MgC2Se2O6F6 in R-3 | HSE06+D3 | magnetic moment: 0.00 μB per formula unit
Mn5Si3-type Zr₅Si₃ in P6₃/mcm | r2SCAN meta-GGA | magnetic moment: 0.00 μB per formula unit
KLi2FeO3 in Cmcm | r2SCAN meta-GGA | magnetic moment: 0.00 μB per formula unit
Si3As4 in P-43m | r2SCAN+rVV10 | magnetic moment: 0.00 μB per formula unit
CaCl2-type vanadium dioxide | r2SCAN meta-GGA (remark: another spin order may be lower) | magnetic moment: 1.00 μB per formula unit
Mo₇SeF₄₈ in Im-3m | HSE06+D3 | magnetic moment: 0.00 μB per formula unit
Sr₂Ca₂Cr₃O₁₀ in I4/mmm | PBE+U (remark: another spin order may be lower) | magnetic moment: 6.00 μB per formula unit
Ba₆PtZn in P-31c | r2SCAN meta-GGA | magnetic moment: 0.19 μB per formula unit
TiAg₃ in Pm-3m | DFT (PBEsol) (remark: doubtful; another spin order may be lower) | magnetic moment: 2.07 μB per formula unit
ZrNb₂Fe₄Co in R3m | r2SCAN meta-GGA | magnetic moment: 9.7 μB per formula unit
Ag2BeSnTe4 in I-42m | HSEsol | magnetic moment: 0.00 μB per formula unit
Hf5TaVC3 in P3m1 | HSE06 hybrid DFT (remark: another spin order may be lower) | magnetic moment: 1.80 μB per formula unit
K2NaCuF6 in Fm-3m | r2SCAN+SOC (remark: not the ground state) | magnetic moment: 2.00 μB per formula unit
MnGa₂In₆ in P-62m | DFT (PBEsol) (remark: doubtful: it relaxed to a cell whose proportions differ from the given one's by over 8%; another spin order may be lower) | magnetic moment: 2.89 μB per formula unit
cesium tetraperoxotantalate in I-42m | r2SCAN meta-GGA | magnetic moment: 0.00 μB per formula unit
AgVP2S6 in P2/c | r2SCAN+rVV10 | magnetic moment: 0.00 μB per formula unit
LiIrZnAl in F-43m | DFT (PBEsol) | magnetic moment: 0.00 μB per formula unit
NiPd in C2/m | r2SCAN meta-GGA | magnetic moment: 1.13 μB per formula unit
Ti₉PbSi₂C₆ in P6₃/mcm | r2SCAN meta-GGA | magnetic moment: 0.00 μB per formula unit
Li3NiO2 in P42/mnm | r2SCAN meta-GGA (remark: another spin order may be lower) | magnetic moment: 1.00 μB per formula unit
Ta₂RuFe₃ in P6₃/mmc | DFT (PBEsol) (remark: other calculations of this phase find no net moment) | magnetic moment: 0.99 μB per formula unit
KZnZrF7 in Cmcm | r2SCAN meta-GGA | magnetic moment: 0.00 μB per formula unit
PdBrF in P2/c | optB86b-vdW | magnetic moment: 0.00 μB per formula unit
HfB2O5 in P21/c | DFT (PBEsol) | magnetic moment: 0.00 μB per formula unit
Fe₃CoSb₄ in P2/m | r2SCAN meta-GGA | magnetic moment: 0.00 μB per formula unit
MoCoPt2 in I4/mmm | r2SCAN meta-GGA | magnetic moment: 0.42 μB per formula unit
Cs3PtO2 in Pnnm | r2SCAN+rVV10 | magnetic moment: 0.00 μB per formula unit
Mn7NiN2 in P4/mmm | DFT (PBEsol) (remark: doubtful; another spin order may be lower) | magnetic moment: 6.10 μB per formula unit
NiIn2Sb3 in I4cm | r2SCAN+rVV10 | magnetic moment: 0.00 μB per formula unit
CsTa₂₄Si₆Te₂₄ in P4/m | r2SCAN+rVV10 | magnetic moment: 0.00 μB per formula unit
GeAs₄Te₇ in P-3m1 | r2SCAN+rVV10 | magnetic moment: 0.00 μB per formula unit
Fe₄Pd₅ in I4/mmm | MS1 | magnetic moment: 14.48 μB per formula unit